Crystal & Space group & Method & Result \\
\hline
211 MAX phase vanadium aluminum carbide & - & GGA-PBEsol & unit-cell volume 93.57 Å³; number of atoms in the cell 8 \\
SrGa2 (strontium digallide) & I4_1/amd & vdW-DF2 & unit-cell volume 337.2 Å³; number of formula units Z 4 \\
Y2Zr3Zn2 & R3m & r²SCAN & cell volume (hexagonal axes) 480.3 Å³; number of atoms in the cell 21 \\
BaCaHg2As2 & P-3m1 & GGA-PBEsol & unit cell volume 157.3 Å³; number of formula units Z 1 \\
YGe3 & Cmcm & HSE & unit cell volume 328.6 Å³; number of formula units Z 4; volume per atom 20.54 Å³ \\
θ-TaN & P-6m2 & GGA-PBE & volume of the conventional unit cell 21.85 Å³; number of atoms in the cell 2 \\
orthorhombic dicalcium germanide & - & r²SCAN & cell volume (Z = 4) 333.2 Å³ \\
In3AlSb3As & Pmm2 & r2SCAN+SOC & cell volume V 254.0 Å³; number of atoms in the cell 8 \\
defect chalcopyrite mercury gallium selenide & I-4 & r2SCAN+rVV10 & conventional cell volume (14 atoms) 358.0 Å³ \\
SnSi3O8 & C2 & r²SCAN & conventional cell volume 363.6 Å³; number of formula units Z 2 \\
BeZn2CdS4 & P-42m & GGA-PBEsol & volume of the conventional unit cell (8 atoms) 152.5 Å³ \\
Ca2La4CoNi3 & Cm & AM05 & cell volume V (20 atoms) 507.7 Å³ \\
RhAsTe & Pbca & r2SCAN+rVV10 & volume of the unit cell (Z = 8) 481.9 Å³ \\
CuAl2O4 & Fd-3m & GGA-PBEsol & cell volume V 528.2 Å³; number of atoms in the cell 56 \\
Ba2Cu2AsSbF2 & P4mm & r²SCAN & cell volume (8 atoms) 173.4 Å³ \\
polar orthorhombic zirconium dioxide & - & r2SCAN+rVV10 & volume of the conventional unit cell (Z = 4) 135.7 Å³ \\